compound  space group  case  functional  unrelaxed defect formation energy [eV]  total magnetic moment change ΔM [μB]
KCeSiS4  P21/m  neutral S vacancy, site 4f at 0.5 0.0 0.23, S-rich  r2SCAN+rVV10  3.50  0.0